DFT results

[PBE] zinc-blende AlSb: cell volume V (8 atoms) = 242.8 Å³
[PET-OMAD-S (machine-learned potential)] tetragonal ScZrZn2 in P4/mmm: cell volume V (4 atoms) = 71.27 Å³, volume per atom = 17.82 Å³
[LDA] Zr3Te4Se2 in Cm: cell volume V = 489.1 Å³, number of formula units Z = 2
[r2SCAN] orthorhombic OsC2 in Pmmn: cell volume V = 67.11 Å³, number of atoms in the cell = 6
[r2SCAN] orthorhombic CaSiN2 in Cmce: cell volume V = 401.6 Å³, number of atoms in the cell = 32, volume per atom = 12.55 Å³
[PBE+D3(BJ)] cubic Cs2SeBr6 in Fm-3m: cell volume V = 1252 Å³, number of formula units Z = 4
[PBEsol] Li3PS3O in Cm: cell volume V (16 atoms) = 267.5 Å³
[MACE-MPA-0 (machine-learned potential)] monoclinic Na2LiO3 in Cm: cell volume V = 319.1 Å³, number of formula units Z = 4, volume per atom = 13.29 Å³
[HSE06] cubic Mg3NiO4 in Pm-3m: cell volume V (Z = 1) = 73.54 Å³, volume per atom = 9.193 Å³
[PBEsol] rhombohedral Fe2TeSe in R-3m (remark: doubtful): cell volume V (hexagonal axes) = 189.1 Å³, number of formula units Z = 3, volume per atom = 15.76 Å³
[SOGGA11] LuScMnFe3C4 in C2: cell volume V = 222.0 Å³, number of formula units Z = 2
[r2SCAN] tetragonal Ca2Rh3PtGe4 in P-4m2: cell volume V (Z = 1) = 179.5 Å³
[r2SCAN] ZrNb2C in Cmmm: cell volume V (8 atoms) = 131.0 Å³, volume per atom = 16.37 Å³
[r2SCAN] KCuAlF6 in P-421m: cell volume V (18 atoms) = 234.7 Å³
[SevenNet-l3i5 (machine-learned potential)] monoclinic Al3Te2Se in C2/m: cell volume V (Z = 2) = 278.2 Å³
[PBE] hexagonal Na2Ca3Bi3 in P63/mcm: cell volume V = 530.1 Å³, number of atoms in the cell = 16
[HSE06] Pt2Mo-type VNi2 in Immm: cell volume V = 66.03 Å³, number of formula units Z = 2, volume per atom = 11.01 Å³
[r2SCAN+U] ErNi2ScO5 in Pmc21: cell volume V = 227.5 Å³, number of atoms in the cell = 18
[Stillinger-Weber (force field)] monoclinic CdS in C2 (remark: doubtful): cell volume V = 291.9 Å³, number of atoms in the cell = 12
[rev-vdW-DF2] trigonal SnTaS3Se in P3m1: cell volume V (6 atoms) = 132.8 Å³
[EAM (force field)] cubic TaWMoAl in F-43m: cell volume V (16 atoms) = 270.9 Å³
[SOGGA] tetragonal Mg2WRh3 in P4/mmm: cell volume V (6 atoms) = 87.01 Å³, volume per atom = 14.50 Å³
[r2SCAN] Li7Au2N3 in R-3m: cell volume V (hexagonal axes) = 414.4 Å³, number of formula units Z = 3
[r2SCAN] tetragonal CaNi2Zn4 in I4/mmm: cell volume V (14 atoms) = 202.9 Å³